Computed values

## CdZnS$_2$ (Pmc2$_1$), neutral vacant Zn site, in the zinc-rich limit
DFT-r2SCAN results
formation energy: 4.44 eV

## Hg$_5$Zn$_3$Te$_8$ (P1), neutral vacant Te site (site 4 of 8), supercell size: 32 atoms, reference: pure elements
DFT-HSE06 results
remark: doubtful: it includes the strain energy of another functional's geometry
formation energy: 1.67 eV

## Sc2Ni12P7 (P-6), neutral P vacancy (3-fold site), 42-atom cell, from the pure elements
r2SCAN-L results
remark: doubtful: it includes the strain energy of another functional's geometry
formation energy: 1.47 eV

## rhodium(III) sulfide (Rh$_2$S$_3$) (Pbcn), neutral vacant Rh site, in the rhodium-rich limit
DFT-r2SCAN results
formation energy: 3.42 eV

## CaLa2Ag6 (P6/mmm), neutral Ag interstitial, 27-atom cell, from the pure elements
optB88-vdW results
remark: doubtful: it includes the strain energy of another functional's geometry
formation energy: 0.30 eV

## Ca2ScPt7P3 (I-4m2), neutral Sc-on-Pt antisite (site 2 of 4), 26-atom cell, from the pure elements
rev-vdW-DF2 results
remark: doubtful: it includes the strain energy of another functional's geometry
formation energy: 0.35 eV

## Ge2Bi2S2Te3 (R3m), neutral S-on-Te antisite (next to 6 Bi), 36-atom cell, from the pure elements
DFT-r2SCAN results
remark: doubtful: it includes the strain energy of another functional's geometry
formation energy: -0.38 eV

## La$_3$BiO$_3$ (C2/m), neutral vacant O site, Wyckoff 4i, x = 0.34, y = 0, z = 0.99, oxygen-rich growth
DFT-r2SCAN results
formation energy: 6.50 eV

## Nb$_5$AlSb$_2$ (I4/mcm), neutral vacant Sb site, in the antimony-rich limit
DFT-r2SCAN results
remark: ends as Nb on Sb's site beside a vacancy of Nb
formation energy: 3.24 eV

## hexagonal GST-147, neutral vacant Ge site, in the germanium-rich limit
r2SCAN+rVV10 results
formation energy: -0.27 eV

## hafnium disulfide (HfS$_2$) (R-3m), neutral vacant S site, in the sulfur-rich limit
r2SCAN+rVV10 results
formation energy: 3.77 eV

## AuNZr₃ (Cmcm), neutral vacant nitrogen site, N-rich growth conditions
DFT-r2SCAN results
formation energy: 4.73 eV

## CaP$_4$ (P2$_1$/c), neutral vacant P site (3-fold site), 30-atom cell, Ca-rich growth conditions
LAK results
remark: doubtful: it includes the strain energy of another functional's geometry
formation energy: 1.28 eV

## Ni$_7$PtSi$_8$ (P-1), neutral vacant Si site, Wyckoff 2i, x = 0.21, y = 0.62, z = 0.14, silicon-rich growth
DFT-r2SCAN results
formation energy: 1.34 eV

## HfNiAl$_5$ (P4/mmm), neutral H interstitial, supercell size: 28 atoms, reference: pure elements
DFT-r2SCAN results
formation energy: 0.21 eV

## W$_3$Mo$_3$Ru$_7$ (R3m), neutral vacant Mo site (next to 2 Mo and 6 Ru), supercell size: 52 atoms, reference: pure elements
DFT-HSE06 results
remark: doubtful: it includes the strain energy of another functional's geometry
formation energy: 3.40 eV